Simulation summary

Formula & Symmetry & Functional & Remark & Result \\
\hline
LiGd$_2$VO$_6$ & No. 14 & PBE & - & cell volume 227.4 Å³; number of atoms in the cell 20 \\
Ba$_2$Zn & No. 38 & PBEsol & - & cell volume (Z = 2) 261.9 Å³; volume per atom 43.64 Å³ \\
SrAu2Te2 & I4/mmm & PET-OMAD-S (machine-learned potential) & - & cell volume 258.7 Å³; number of atoms in the cell 10 \\
Au$_2$SiS$_3$ & No. 36 & MACE-MPA-0+D3(BJ) (machine-learned potential) & doubtful: it relaxed to a cell whose proportions differ from the given one's by over 8% & cell volume 508.2 Å³; number of atoms in the cell 24; volume per atom 21.18 Å³ \\
MgHf$_2$Ti & No. 123 & LDA & - & cell volume 78.93 Å³; number of atoms in the cell 4; volume per atom 19.73 Å³ \\
GaO & No. 61 & r²SCAN & - & cell volume (16 atoms) 229.1 Å³ \\
NbAsSe$_2$ & No. 166 & r²SCAN & - & cell volume (hexagonal axes) 578.9 Å³; number of atoms in the cell 24 \\
Ca$_2$CuAl$_3$ & No. 194 & r²SCAN & - & cell volume 239.2 Å³; number of atoms in the cell 12; volume per atom 19.93 Å³ \\
InBiS & No. 12 & r²SCAN+D3(BJ) & - & cell volume (Z = 4) 361.3 Å³ \\
YCr6Sn2Ge4 & P6/mmm & PBEsol & - & cell volume (13 atoms) 193.3 Å³ \\
Zn4SeSTe2 & I-4 & PBEsol & - & cell volume (16 atoms) 386.0 Å³; volume per atom 24.13 Å³ \\
LiCuS & No. 194 & PBEsol & - & cell volume (6 atoms) 86.15 Å³; volume per atom 14.36 Å³ \\